First-principles data

cubic ZrO₂ (space group Fm-3m, #225) was studied in DFT (PBEsol), where its cell volume V (Z = 4) equals 129.9 Å³ and its volume per atom equals 10.83 Å³. CoThF6 (space group R-3) was studied in r2SCAN+U, where its cell volume V (hexagonal axes) equals 384.2 Å³, its number of atoms in the cell equals 24 and its volume per atom equals 16.01 Å³. Sc₄AsTeSeS (space group P2/m, #10) was studied in r2SCAN meta-GGA, where its unit cell volume (8 atoms) equals 167.3 Å³. half-Heusler TiNiSi was studied in PET-OMat-S (machine-learned potential), where its unit-cell volume equals 173.4 Å³, its number of atoms in the cell equals 12 and its volume per atom equals 14.45 Å³. Within rSCAN, VMnAl₂ (space group F-43m, #216) is found to have a cell volume (16 atoms) of 202.3 Å³ and a volume per atom of 12.65 Å³. Cs₂TeF₄Br₂ (space group I4/mmm, #139) was studied in HSE06 hybrid DFT, where its volume of the conventional unit cell (18 atoms) equals 587.3 Å³ and its volume per atom equals 32.63 Å³. Mg2TiMnO6 (space group P4/mmm) was studied in PET-OMat-S (machine-learned potential) (remark: not the ground state), where its conventional cell volume (Z = 1) equals 108.7 Å³. Within r2SCAN meta-GGA, BaAgNpN3 (space group Cmcm) is found to have a unit-cell volume of 420.0 Å³ and a number of atoms in the cell of 24. TiPdTe₄ (space group P2/m, #10) was studied in rVV10, where its unit cell volume equals 166.5 Å³ and its number of formula units Z equals 1. Within DFT (PBEsol), LaIn₃ (space group Pm-3m, #221) is found to have a unit cell volume of 104.0 Å³ and a number of atoms in the cell of 4. Within r2SCAN meta-GGA, CeNd2PmN4 (space group P2/m) is found to have a volume of the unit cell (8 atoms) of 133.6 Å³. Within TM, zinc-blende AlP is found to have a unit cell volume of 162.0 Å³, a number of formula units Z of 4 and a volume per atom of 20.25 Å³. Within EAM (force field), FeAg₈ (space group I4/mmm, #139) is found to have a conventional cell volume (Z = 2) of 298.8 Å³. Li₃Cu₄CrO₈ (space group C2/m, #12) was studied in r2SCAN+U, where its unit-cell volume (Z = 2) equals 292.2 Å³. Al4N3P (space group P-43m) was studied in DFT (PBEsol), where its unit cell volume equals 101.0 Å³ and its number of formula units Z equals 1. zinc-blende ZnTe was studied in PBE+D3(BJ), where its unit cell volume (Z = 4) equals 225.4 Å³. PdNiSn₂ (space group P4mm, #99) was studied in PET-OMat-S (machine-learned potential), where its unit-cell volume equals 73.27 Å³ and its number of atoms in the cell equals 4. MnCu2SiS4 (space group Pmn21) was studied in r2SCAN meta-GGA, where its cell volume (16 atoms) equals 294.4 Å³. Within DFT (PBEsol), rock-salt InN is found to have a unit cell volume (Z = 4) of 100.5 Å³. Within HSE06 hybrid DFT, Co₄Mn₃Fe (space group Im-3m, #229) is found to have a unit cell volume (Z = 2) of 209.8 Å³ and a volume per atom of 13.12 Å³. Within r2SCAN meta-GGA, lime (CaO) is found to have a volume of the unit cell (Z = 4) of 110.2 Å³ and a volume per atom of 13.78 Å³. Within DFT (PBEsol), Sn (space group Imma, #74) is found to have a unit cell volume of 109.3 Å³, a number of atoms in the cell of 4 and a volume per atom of 27.34 Å³. Within revPBE+D3(BJ), Cd2SeTe (space group R-3m) is found to have a unit-cell volume (hexagonal axes, 12 atoms) of 294.0 Å³. Within r2SCAN+rVV10, Mg₃O₂S (space group C2/m, #12) is found to have a volume of the unit cell of 2013 Å³, a number of atoms in the cell of 144 and a volume per atom of 13.98 Å³. Within r2SCAN+rVV10, NiFeO2(OH) (space group R3m) is found to have a unit-cell volume (hexagonal axes, 18 atoms) of 166.3 Å³ and a volume per atom of 9.240 Å³. Cd₂GeSe₄ (space group Fmm2, #42) was studied in r2SCAN meta-GGA, where its unit cell volume equals 805.8 Å³ and its number of atoms in the cell equals 28. WMo (space group P4/nmm) was studied in r2SCAN meta-GGA, where its cell volume V (4 atoms) equals 63.08 Å³. CsAsF₆ (space group R-3m, #166) was studied in PET-OMAD-S+D3(BJ) (machine-learned potential), where its cell volume (hexagonal axes) equals 414.1 Å³ and its number of atoms in the cell equals 24. Within PET-OMat-S (machine-learned potential), CoPSe (space group P2₁3, #198) is found to have a unit-cell volume (12 atoms) of 175.0 Å³. Zn3HgSSeTe2 (space group Cm) was studied in HSE06 hybrid DFT, where its unit-cell volume equals 424.8 Å³, its number of formula units Z equals 2 and its volume per atom equals 26.55 Å³. Within HISS, RhAu (space group I41/amd) is found to have a conventional cell volume (8 atoms) of 127.1 Å³ and a volume per atom of 15.89 Å³. Na2CaPuBr8 (space group P2/m) was studied in r2SCAN+rVV10, where its unit cell volume (Z = 1) equals 384.4 Å³.